MACE-MPA-0 (machine-learned potential) predicts that tetragonal AgCuCdSiS4 in No. 82 has a unit-cell volume (16 atoms) of 338.9 Å³.

r2SCAN+rVV10 gives tetragonal NiPt5Fe2 in No. 139 a unit-cell volume (Z = 2) of 224.4 Å³.